Task: estimate the HSE06 result for ordered Ba₀.₅Sr₀.₅SnSe₂ [P2/m].
Answer: average electron effective mass 0.24 m_0

Q: What does r²SCAN give for Y2Tc2O7 [Fd-3m]?
A: The average electron effective mass is 4.60 m_0.

Task: estimate the r2SCAN+rVV10 result for SrBi₃O₄I₃ [I4mm].
Answer: average electron effective mass 0.29 m_0

Q: What does r2SCAN+rVV10 give for SbOSe [C2]?
A: The average electron effective mass is 0.52 m_0.

Q: What does r2SCAN+rVV10 give for C₁₂H₂₅NO₅ [P1]?
A: The average electron effective mass is 8.70 m_0.

Task: estimate the r²SCAN result for perovskite EuScO₃.
Answer: average electron effective mass 12.00 m_0

Q: What does PBEsol give for K2CdGeS4 [I-42m]?
A: The average electron effective mass is 0.55 m_0.

Q: What does r2SCAN+rVV10 give for FrNa₂AsS₄ [I-42m]?
A: The average electron effective mass is 0.90 m_0.

Q: What does HSE06 give for NaSrPb₃B₃N₆ [R-3m]?
A: The average electron effective mass is 0.35 m_0.

Task: estimate the r²SCAN result for K₄Na₂TeO₆ [P2₁/c].
Answer: average electron effective mass 0.47 m_0

Q: What does r2SCAN+rVV10 give for PtGeF₆ [C2/m]?
A: The average electron effective mass is 3.40 m_0.

Task: estimate the HSE06 result for SrPdTe [I4₁md].
Answer: average electron effective mass 0.76 m_0

Task: estimate the r2SCAN-L result for InPSSe₃ [P1].
Answer: average electron effective mass 0.93 m_0

Task: estimate the r2SCAN+rVV10 result for ordered CaTe₀.₅S₀.₅ [P6₃/mmc].
Answer: average electron effective mass 0.48 m_0

Task: estimate the PBEsol result for KBrCl₂ [P6₃/mmc].
Answer: average electron effective mass 1.10 m_0

Task: estimate the r2SCAN+U result for Sr₄TiMo₃O₁₂ [P2/m].
Answer: average electron effective mass 1.10 m_0

Q: What does r2SCAN+U give for Co₂Mn₃Fe(PO₄)₆ [P1]?
A: The average electron effective mass is 1.30 m_0.

Q: What does r²SCAN give for SrMnS₂ [P2₁/c]?
A: The average electron effective mass is 1.00 m_0.

Task: estimate the r²SCAN result for Rb3PbF7 [Cm].
Answer: average electron effective mass 1.20 m_0

Q: What does r2SCAN+rVV10 give for rhombohedral cesium germanium chloride?
A: The average electron effective mass is 0.55 m_0.

Q: What does r2SCAN+rVV10 give for K₃La₂ScSe₆ [C2/m]?
A: The average electron effective mass is 0.76 m_0.

Q: What does TM give for CdMn₂Br₆ [C2/m]?
A: The average electron effective mass is 1.66 m_0.

Task: estimate the vdW-DF2 result for C₂H₇N₃O₂ [P-1].
Answer: average electron effective mass 3.21 m_0

Task: estimate the r²SCAN result for Rb₂TlPuO₆ [I4/mmm].
Answer: average electron effective mass 1.90 m_0